Computed values

| Formula | Space group | Case | Theory | Remark | Result |
|---|---|---|---|---|---|
| CaMnAs | P4/nmm | - | r2SCAN+D3(BJ) | - | magnetization M 1.33 Bohr magnetons per atom |
| Sc₅Mg₄Rh | P4/mmm | - | r²SCAN | - | Vzz(Rh) -2.60 ×10²¹ V/m²; quadrupole asymmetry parameter for rhodium 0.00 |
| marcasite-type CoTe₂ | - | (010) slab, terminated by Te over Co | r²SCAN | - | Δz of surface Te (positive away from the slab center) 0.05 Å |
| Ni8CuB2 | C2/m | - | r²SCAN | - | magnetization M 0.07 Bohr magnetons per atom |
| CdZn₂O₃ | P3m1 | - | GGA-PBEsol | doubtful | lattice thermal conductivity in the c direction at 300 K 3.926 W/mK |
| Mn3B2 | P4/mbm | - | r²SCAN | metallic, and in good metals electrons carry most of the heat | electronic contribution to the thermal conductivity (WF law, PBEsol, 300 K) 17 W/mK; bulk-to-shear modulus ratio 1.43; speed of sound (longitudinal) 8.27 km s⁻¹; S-wave velocity VS 4.97 km s⁻¹; mean sound velocity vm 5.50 km s⁻¹; ΘD 792 K; minimum lattice thermal conductivity 2.4 W/mK |
| CaUGe₂O₇ | C2 | - | r2SCAN+U | - | electron effective mass me* along the b direction 10 m0; me* (24° from c*) 11 m0; effective electron mass at 6° to the [101̄] direction 45 m0 |
| InGa₄AlSb₆ | Cm | (010) slab, 6.5 Å thick | PET-MAD-S 1.6 (machine-learned potential) | - | surface energy per unit area 0.50 J m-2 |
| Ba₂AlTaO₆ | Fm3̄m | p-type transport | HSE06 + spin-orbit coupling | - | S at carrier concentration 1e+18 cm⁻³ and T = 300 K 736 uV/K; S at carrier concentration 1e+19 cm⁻³ and T = 300 K 538 uV/K; S at carrier concentration 1e+20 cm⁻³ and T = 300 K 341 uV/K; S at carrier concentration 1e+21 cm⁻³ and T = 300 K 159 uV/K |
| CaMg₂ | I4/mmm | - | r²SCAN | - | calculated band-gap energy 0.00 eV |
| CsTlUBr6 | P-31c | - | r2SCAN+U | - | hole effective mass in the ab plane 4.0 m0 |
| CaNiCuGa | R3m | - | r²SCAN | - | E_form -0.34 eV per atom |